Computed values

Compound  Space group  Case  Theory  Remark  Result  expt.
Fe6Ni5Pd  Cmmm, No. 65  -  r2SCAN+SOC  -  spin magnetisation 1.79 T  -
Mg2Pt3As  R-3m, No. 166  -  r2SCAN meta-GGA  -  elastic stiffness C11 254 GPa; elastic stiffness C12 99.9 GPa; elastic stiffness C13 96.0 GPa; elastic stiffness C33 289 GPa; elastic stiffness C44 39.1 GPa; elastic stiffness C14 9.0 GPa  -
Pd8Bi2Sb  Immm, No. 71  -  r2SCAN meta-GGA  -  450 nm reflectance 53 %; 550 nm reflectance 57 %; 633 nm reflectance 61 %; 650 nm reflectance 61 %  -
SrBe2MnF8  C2/m, No. 12  -  r2SCAN+U  -  mean net atomic charge of Sr from Bader analysis 1.77 e; mean net atomic charge of Be from Bader analysis 1.78 e; mean net atomic charge of Mn from Bader analysis 1.68 e; mean net atomic charge of F from Bader analysis -0.88 e  -
NbV5AuSn  Pmm2, No. 25  -  r2SCAN meta-GGA  the magnetic order is undecided  net spin moment 0.14 μB per atom  -
TiSnPtTe6  Cm, No. 8  -  r2SCAN meta-GGA  -  calculated VBM–CBM gap 0.16 eV  -
stibnite antimony trisulfide  Pnma, No. 62  C atom occupying a S lattice site (2-fold site), 1/24 substitution  PET-OMat-S (machine-learned potential)  doubtful: it includes the strain energy of another functional's geometry  substitution energy 4.55 eV  -
SrAgSn  Imm2, No. 44  -  r2SCAN meta-GGA  -  density of electronic states at ε_F 0.33 per eV per atom  -
LuFeB4  Pbam, No. 55  -  r2SCAN meta-GGA  -  net spin moment 0.00 μB per atom  -
Sr3Al2As4  C2/c  -  HSE06 hybrid DFT  -  calculated VBM–CBM gap 1.81 eV  -
bcc indium  -  -  vdW-DF2  -  C44 2.30 GPa; Poisson's ratio (Voigt–Reuss–Hill average) 0.446; polycrystalline longitudinal elastic wave velocity v_l 1.876 km/s; transverse acoustic velocity v_T in polycrystalline form 0.588 km/s; θ_D from elastic constants 61.40 K  In (A6 (tetragonal), I4/mmm): transverse speed of sound = 710 m/s; In (I4/mmm): longitudinal speed of sound = 2.5 km/s; In (phase not stated): Debye temperature = 108 K (low temperature limit); In (tetragonal): Poisson's ratio = 0.45 (polycrystal, derived from measured elastic moduli)
I-42d CuGaSe2(110) on P-4m2 Si3Ge(112) [diamond structure (110)]  -  -  r2SCAN+rVV10  -  interfacial separation energy per unit area 1.93 J/m2; closest atomic contact across the interface 2.24 angstrom; interface dipole -0.21 eV  -
MgCoGe2  Cmcm, No. 63  -  r2SCAN meta-GGA  -  dip position in the reflection spectrum 500 nm; minimum reflectance of the dip 49 %  -
LaNi2Ga2  Fddd  -  r2SCAN meta-GGA  -  interband ε_2 at 3 eV 10; interband ε_2 at 5 eV 8.1  -
CdGaPS (11-20)  R3m, No. 160  terminated by CdGaPS over CdGaPS  r2SCAN meta-GGA  -  mean tensile surface stress (τ_11 + τ_22)/2 0.6 N/m  -
Ba3(BO3)As  P63/mmc  -  r2SCAN meta-GGA  -  avg. on-site spring constant k of Ba 79 N/m; avg. on-site spring constant k of B 576 N/m; avg. on-site spring constant k of As 53 N/m; avg. on-site spring constant k of O 264 N/m  -